Crystal, Space group, Functional, Remark, Result
Cu2SeBr, I-42d, HSE06+D3, -, total magnetic moment 0.94 μB per formula unit
PdAuBi3, P2_1/m, r2SCAN+rVV10, -, net magnetic moment 0.00 μB per formula unit
FrRhF6, R-3, PBEsol, other calculations of this phase find no net moment, net magnetic moment 2.0 μB per formula unit
ScTi3Cl8, P2, r2SCAN+U+rVV10, -, magnetic moment per formula unit 0.00 μB
NaTlO2, R-3m, HSE06, -, total magnetic moment per formula unit 0.00 μB
KB3C2N2, P-6, r2SCAN+rVV10, -, magnetic moment 0.00 μB/formula unit
CuMnF4, P-1, r2SCAN, -, magnetic moment 4.00 μB per formula unit
delafossite AgScO2, -, r2SCAN+rVV10, -, net moment 0.00 μB/formula unit
MnCoGe, P6_3/mmc, SCAN, -, magnetic moment 4.04 μB per formula unit
MgPdF6, R-3, PBEsol, -, net moment 0.00 μB/formula unit
La2NiGe3, Fmmm, r2SCAN, -, total spin moment 0.00 μB/formula unit
BNH, Cm, r2SCAN+D4, -, total magnetization per formula unit 0.00 μB